DFT results

Crystal, Symmetry, Functional, Result
W2CuYO8, P-1, HSE06, unit cell volume (Z = 1) 156.0 Å³
HfSnSe4, Imma, PBEsol, unit cell volume (24 atoms) 617.6 Å³
ZrZnO3, Pc, r2SCAN, conventional cell volume (80 atoms) 932.8 Å³
HfZrGeTiO8, I-4, LDA, unit cell volume (Z = 2) 240.1 Å³
ZnCdO2, R3m, PBEsol, cell volume V (hexagonal axes) 167.0 Å³; number of formula units Z 3
GaInN2, R3m, MS2, volume of the conventional unit cell (hexagonal axes) 160.9 Å³; number of formula units Z 3
Pb8S5SeTe2, P2/m, PBEsol, unit-cell volume 446.1 Å³; number of atoms in the cell 16
Ag5Au2Ga2, C2/m, r2SCAN, unit cell volume (18 atoms) 320.8 Å³